DFT results

compound  symmetry  system  theory  result
Ca2TiO4  Pnma  Nb on Ti's site  r²SCAN with HSE06 band edges  ZPL position for hole capture by a center of charge 0 4.67 eV; reorganisation energy λ for hole capture by a centre of charge 0 1.32 eV; mean phonon energy of the q → q + 1 hole-capture transition with q = 0 70 meV; lower-bound estimate of the Huang–Rhys parameter S for hole trapping in charge state 0 18.9; PL peak position for radiative hole capture by the 0 charge state 3.35 eV
tetragonal LiAc2Pt4Si3  P-4m2, tetragonal  -  r2SCAN meta-GGA  interband ε2 at 0.5 eV 64; interband ε2 at 0.75 eV 51; interband ε2 at 1 eV 30; interband ε2 at 1.25 eV 22; interband ε2 at 1.5 eV 18; interband ε2 at 2 eV 13
rhombohedral KSmS2  R-3m, rhombohedral  -  BSE on r²SCAN  linear dichroism in S K-edge XAS 0.06 Mb; energy of the first S K-edge peak below the conduction band minimum (BSE) -2.5 eV
tetragonal LiTlNiF6  P4_2nm, tetragonal  -  r²SCAN+U  F 2p PDOS per atom integrated over occupied states 5.7; occupied F 2p band center relative to the valence band maximum -2.56 eV